At the r²SCAN+rVV10 shifted to the HSE06 gap level, C13H16O5 [C2] shows a refractive index at 589 nm (at 35° from c) of 1.62, a refractive index at 589 nm (along b) of 1.69 and a refractive index at 589 nm (at 24° from a) of 1.72.
According to r²SCAN+rVV10 shifted to the HSE06 gap, PaLiKS3 [P21/m, monoclinic] has a refractive index at 589 nm (at 33° from a) of 2.06, a refractive index at 589 nm (at 49° from b) of 2.38 and a refractive index at 589 nm (at 41° from b) of 2.44.
According to r²SCAN shifted to the HSE06 gap, Gd2O2CN2 [P-3m1, trigonal] has a refractive index at 589 nm (across c) of 1.92 and a refractive index at 589 nm (along c) of 2.25.
According to r²SCAN+rVV10 shifted to the HSE06 gap, AlSbO3 [P212121] has a refractive index at 589 nm (along a) of 1.89, a refractive index at 589 nm (along b) of 1.93 and a refractive index at 589 nm (along c) of 1.84.
According to r²SCAN shifted to the HSE06 gap + SOC, NpMg2AgO6 [R3, rhombohedral] has a refractive index at 589 nm (across c) of 2.41 and a refractive index at 589 nm (along c) of 2.96.
According to r²SCAN, AuTiGeSi [P4/nmm, tetragonal] (remark: doubtful) has a refractive index at 589 nm of 3.513.
At the r²SCAN+rVV10 shifted to the HSE06 gap level, InPbI2Cl [Cmcm, orthorhombic] shows a refractive index at 589 nm (along a) of 2.82, a refractive index at 589 nm (along b) of 2.73 and a refractive index at 589 nm (along c) of 2.54.
According to r²SCAN shifted to the HSE06 gap, LaTiSe3 [Pnma] has a refractive index at 589 nm (along a) of 3.28, a refractive index at 589 nm (along b) of 3.76 and a refractive index at 589 nm (along c) of 3.73.